SevenNet-l3i5 (machine-learned potential) run on CdAlSbTe (space group R3m) finished: volume of the unit cell (hexagonal axes) = 395.5 Å³, number of formula units Z = 3
r2SCAN run on CsBaFe4As4 (space group Cmmm, no. 65) finished: unit cell volume (Z = 2) = 451.0 Å³, volume per atom = 22.55 Å³
PET-MAD-S 1.6 (machine-learned potential) run on ordered CdS0.5Se0.5 (space group P-4m2, no. 115) finished: unit-cell volume = 108.2 Å³, number of atoms in the cell = 4
PBEsol run on BaCrSb2 (space group I4/mmm, no. 139) finished: conventional cell volume (Z = 4) = 457.4 Å³, volume per atom = 28.59 Å³
r2SCAN run on In2GaAlAs3P (space group Cm, no. 8) finished: cell volume = 397.2 Å³, number of atoms in the cell = 16, volume per atom = 24.83 Å³
MACE-MPA-0 (machine-learned potential) run on CuIrS2 (space group P2/m, no. 10) finished: volume of the unit cell = 137.2 Å³, number of atoms in the cell = 8, volume per atom = 17.15 Å³
vdW-DF3-opt2 run on Sr2TiSnO6 (space group I4/m, no. 87) finished: volume of the unit cell = 253.4 Å³, number of formula units Z = 2
PBEsol run on NiAg5 (space group Cmmm, no. 65) finished: volume of the unit cell (12 atoms) = 187.0 Å³
LDA run on Ba2NbO4 (space group I4/mmm, no. 139) finished: volume of the unit cell = 215.6 Å³, number of formula units Z = 2
PBEsol run on K2WAgBr6 (space group Fm-3m, no. 225) finished: cell volume (40 atoms) = 1181 Å³
PBEsol run on Sc2Cu2In (space group P4/mbm, no. 127) finished: unit cell volume (10 atoms) = 174.7 Å³, volume per atom = 17.47 Å³
r2SCAN run on Ga4Al4Sb5As3 (space group P3m1, no. 156) finished: unit cell volume (16 atoms) = 427.6 Å³
MACE-MPA-0 (machine-learned potential) run on LaCuS2 (space group R-3m) finished: unit cell volume (hexagonal axes) = 363.8 Å³, number of atoms in the cell = 12
r2SCAN run on PdPt3Ni4Ge2Si2 (space group I4mm) finished: volume of the conventional unit cell (Z = 2) = 314.2 Å³
r2SCAN run on YAlN2 (space group Pnma, no. 62) finished: volume of the unit cell (16 atoms) = 192.3 Å³
r²SCAN+rVV10 run on RbInS2 (space group I-42d, no. 122) finished: unit cell volume (Z = 4) = 470.7 Å³, volume per atom = 29.42 Å³